Task: estimate the r²SCAN result for AgMgP2O7 [C2].
Answer: bulk over shear modulus 2.04, longitudinal sound speed 6.79 km/s, transverse sound speed 3.70 km/s, mean sound speed 4.13 km/s, Debye temperature 546 K and minimum lattice thermal conductivity 1.6 W/(m K)

Task: estimate the r²SCAN result for ZrFeIrAl [F-43m, No. 216].
Answer: bulk over shear modulus 1.75, longitudinal sound speed 5.93 km/s, transverse sound speed 3.38 km/s, mean sound speed 3.75 km/s, Debye temperature 455 K and minimum lattice thermal conductivity 1.2 W/(m K)

Q: What does r²SCAN give for AgMg5S6 [C2/m] (remark: metallic, and in good metals electrons carry most of the heat)?
A: The bulk over shear modulus is 1.82, the longitudinal sound speed is 6.42 km/s, the transverse sound speed is 3.62 km/s, the mean sound speed is 4.03 km/s, the Debye temperature is 458 K and the minimum lattice thermal conductivity is 1.1 W/(m K).

Q: What does r²SCAN give for Ti3Pt4Bi2Sb2 [I-42m, No. 121]?
A: The bulk over shear modulus is 2.77, the longitudinal sound speed is 4.12 km/s, the transverse sound speed is 2.04 km/s, the mean sound speed is 2.29 km/s, the Debye temperature is 243 K and the minimum lattice thermal conductivity is 0.58 W/(m K).